DFT results

formula & space group & theory & mean atomic volume [Å3/atom] \\
\hline
RaSr2Y6O12 & P-6 & r²SCAN & 15 \\
PdCuC & P3 & r²SCAN & 12 \\
KNa2Cu3P2 & R-3m & PET-OMAD-S (machine-learned potential) & 19 \\
ScHfSb & P4/nmm & r²SCAN & 23 \\